DFT results

| crystal | space group | theory | result |
|---|---|---|---|
| AgAl(SeO4)2 | C2/m, monoclinic | r²SCAN | G-modulus 29.2 GPa; tensile modulus 73.8 GPa; transverse contraction ratio 0.26; ρ_calc 4.49 g cm⁻³; bulk modulus (K) 36.2 GPa; Ranganathan–Ostoja-Starzewski anisotropy index 3.3 |
| FeSbTe | P21/c, monoclinic | r2SCAN+rVV10 | G-modulus 86 GPa; tensile modulus 204 GPa |
| Li2MgH4 | Pbam, orthorhombic | r2SCAN+rVV10 | G-modulus 32 GPa; tensile modulus 75 GPa |
| ScPtCu2 | Pmmn, orthorhombic | r²SCAN | G-modulus 43.6 GPa; tensile modulus 119 GPa; transverse contraction ratio 0.36; ρ_calc 10.5 g cm⁻³; bulk modulus (K) 141 GPa; Ranganathan–Ostoja-Starzewski anisotropy index 0.50 |
| Mg3NbPt12 | P4/mmm | r²SCAN | G-modulus 94.9 GPa; tensile modulus 249 GPa; transverse contraction ratio 0.31; ρ_calc 17 g cm⁻³; bulk modulus (K) 219 GPa; Ranganathan–Ostoja-Starzewski anisotropy index 0.37 |
| KTiIO6 | P312 | r2SCAN+rVV10 | G-modulus 28 GPa; tensile modulus 73 GPa |
| SrC4O4·3H2O | P-1, triclinic | r2SCAN+rVV10 | G-modulus 14.9 GPa; tensile modulus 40.2 GPa; transverse contraction ratio 0.35; ρ_calc 2.41 g cm⁻³; bulk modulus (K) 40.2 GPa; Ranganathan–Ostoja-Starzewski anisotropy index 3.4 |
| H2BOF3 | P21/c | r2SCAN+rVV10 | G-modulus 12.4 GPa; tensile modulus 29.7 GPa; transverse contraction ratio 0.20; ρ_calc 2.21 g cm⁻³; bulk modulus (K) 16.0 GPa; Ranganathan–Ostoja-Starzewski anisotropy index 2.1 |
| CsHoO2 | P63/mmc, hexagonal | r²SCAN | G-modulus 46 GPa; tensile modulus 118 GPa |
| MnNiRh4Ga2 | P4/mmm, tetragonal | r²SCAN | G-modulus 101 GPa; tensile modulus 261 GPa; transverse contraction ratio 0.29; ρ_calc 10.3 g cm⁻³; bulk modulus (K) 211 GPa; Ranganathan–Ostoja-Starzewski anisotropy index 0.31 |
| Y3NiPt2Zn3 | P-62m, hexagonal | r²SCAN | G-modulus 35.0 GPa; tensile modulus 94.4 GPa; transverse contraction ratio 0.35; ρ_calc 8.92 g cm⁻³; bulk modulus (K) 105 GPa; Ranganathan–Ostoja-Starzewski anisotropy index 0.23 |
| Ti4SnSi3 | P21/m | r²SCAN | G-modulus 78 GPa; tensile modulus 196 GPa |
| NiFe3O6 | P21, monoclinic | r2SCAN+U | G-modulus 87 GPa; tensile modulus 228 GPa |
| Nb4N5 | I4/m | r²SCAN | G-modulus 171 GPa; tensile modulus 428 GPa; transverse contraction ratio 0.25; ρ_calc 7.24 g cm⁻³; bulk modulus (K) 288 GPa; Ranganathan–Ostoja-Starzewski anisotropy index 0.44 |
| La6RhGe2S14 | P1 | r²SCAN | G-modulus 32.5 GPa; tensile modulus 83.2 GPa; transverse contraction ratio 0.28; ρ_calc 4.69 g cm⁻³; bulk modulus (K) 62.7 GPa; Ranganathan–Ostoja-Starzewski anisotropy index 0.10 |
| SrNi3B | Imma, orthorhombic | r²SCAN | G-modulus 50.5 GPa; tensile modulus 131 GPa; transverse contraction ratio 0.29; ρ_calc 6.22 g cm⁻³; bulk modulus (K) 106 GPa; Ranganathan–Ostoja-Starzewski anisotropy index 0.42 |
| TiO | P-62m, hexagonal | r2SCAN+rVV10 | G-modulus 148 GPa; tensile modulus 368 GPa |
| Sc3Ge2S | Immm, orthorhombic | r²SCAN | G-modulus 34.4 GPa; tensile modulus 91.0 GPa; transverse contraction ratio 0.32; ρ_calc 4.35 g cm⁻³; bulk modulus (K) 84.8 GPa; Ranganathan–Ostoja-Starzewski anisotropy index 4.6 |
| SrCu9Ge4 | I4/mcm, tetragonal | r²SCAN | G-modulus 59.5 GPa; tensile modulus 153 GPa; transverse contraction ratio 0.29; ρ_calc 7.87 g cm⁻³; bulk modulus (K) 119 GPa; Ranganathan–Ostoja-Starzewski anisotropy index 0.15 |
| Sr2TiNbO6 | P4/mmm, tetragonal | r2SCAN+U | G-modulus 107 GPa; tensile modulus 269 GPa; transverse contraction ratio 0.26; ρ_calc 5.43 g cm⁻³; bulk modulus (K) 187 GPa; Ranganathan–Ostoja-Starzewski anisotropy index 0.15 |
| scheelite GdAsO4 | - | r²SCAN | G-modulus 71 GPa; tensile modulus 184 GPa |
| Ba2Fe6O11 | P-6 | r2SCAN+U | G-modulus 29 GPa; tensile modulus 77 GPa |
| PdTeO4 | Cmmm, orthorhombic | r²SCAN | G-modulus 62 GPa; tensile modulus 168 GPa |
| BiCuPdSe3 | P212121, orthorhombic | r²SCAN | G-modulus 18.0 GPa; tensile modulus 47.9 GPa; transverse contraction ratio 0.33; ρ_calc 7.38 g cm⁻³; bulk modulus (K) 45.1 GPa; Ranganathan–Ostoja-Starzewski anisotropy index 1.1 |
| La2AuIn3 | Pmm2, orthorhombic | r²SCAN | G-modulus 35.7 GPa; tensile modulus 90.0 GPa; transverse contraction ratio 0.26; ρ_calc 8.30 g cm⁻³; bulk modulus (K) 57.9 GPa; Ranganathan–Ostoja-Starzewski anisotropy index 0.64 |
| K2Zn3O4 | C2/c, monoclinic | r²SCAN | G-modulus 30 GPa; tensile modulus 77 GPa |
| La4Mg7Ge6 | C2/m | r²SCAN | G-modulus 45.1 GPa; tensile modulus 109 GPa; transverse contraction ratio 0.20; ρ_calc 4.76 g cm⁻³; bulk modulus (K) 60.9 GPa; Ranganathan–Ostoja-Starzewski anisotropy index 0.18 |
| ScZrCu2 | P4/mmm, tetragonal | r²SCAN | G-modulus 38.3 GPa; tensile modulus 103 GPa; transverse contraction ratio 0.34; ρ_calc 6.38 g cm⁻³; bulk modulus (K) 108 GPa; Ranganathan–Ostoja-Starzewski anisotropy index 0.16 |
| Zr2CAs | P63/mmc, hexagonal | r²SCAN | G-modulus 106 GPa; tensile modulus 264 GPa |
| La4Al3O10 | I4/mmm | r²SCAN | G-modulus 113 GPa; tensile modulus 284 GPa; transverse contraction ratio 0.26; ρ_calc 6.68 g cm⁻³; bulk modulus (K) 195 GPa; Ranganathan–Ostoja-Starzewski anisotropy index 0.16 |
| Ba2RhPtBi4 | Amm2 | r2SCAN+rVV10 | G-modulus 21.7 GPa; tensile modulus 57.9 GPa; transverse contraction ratio 0.34; ρ_calc 9.75 g cm⁻³; bulk modulus (K) 58.2 GPa; Ranganathan–Ostoja-Starzewski anisotropy index 0.09 |
| BaLaAuS3 | Pnma, orthorhombic | r2SCAN+rVV10 | G-modulus 24.1 GPa; tensile modulus 63.0 GPa; transverse contraction ratio 0.30; ρ_calc 6.16 g cm⁻³; bulk modulus (K) 53.0 GPa; Ranganathan–Ostoja-Starzewski anisotropy index 1.4 |